Simulation summary

Formula	Symmetry	System	Theory	Formation energy [eV atom⁻¹]	measured
Ni2 O4 Zn1	No. 141	-	GGA-PBE	-0.97	-
Au1 Cu1 S1	No. 227	-	r²SCAN	-0.07	-
Cd3 O4 Zn1	No. 215	-	PBEsol+D3	-1.17	-
Li1 Na5 Sb2	No. 59	-	r²SCAN	-0.60	-
CoThI5Br	P21	-	r²SCAN+U	-1.07	-
As1 Cs1 Hf1 O5	No. 33	-	r²SCAN	-2.52	-
Al5 Ba4	No. 194	-	GGA-PBEsol	-0.26	-
Lu2SbHO2	Fmm2	-	r²SCAN+D3	-2.34	-
Ag4 Ba2 Cs1 Pt1	No. 166	-	r²SCAN	-0.27	-
Hf1 Ir1 Te1	No. 216	-	rev-vdW-DF2	-0.44	-
LaPdBi2	P4/nmm	-	r²SCAN	-0.80	-
Al1 Cl6 Cu1 Hg1	No. 5	-	r²SCAN+D4	-1.20	-
Ca4 H14 Mg3	No. 189	-	r²SCAN+rVV10	-0.52	-
Al1 Cs2 F7	No. 123	-	r²SCAN	-2.82	-
Cl1 Cs1 O3	No. 160	-	r²SCAN	-0.85	formation enthalpy -395.8 kJ/mol (single crystal, 298 K)
Hf5Sn2Te2Se10	Pm	no spin	r²SCAN+rVV10	-1.22	-